| Formula | Theory | Remark | log₁₀(doping limit/cm⁻³) |
|---|---|---|---|
| WS2, doped with 10^20.55 cm⁻³ Nb, grown at 1100 °C with anion share 0.78 | VASP (PBEsol) | in holes, at the solubility limit | 20.91 |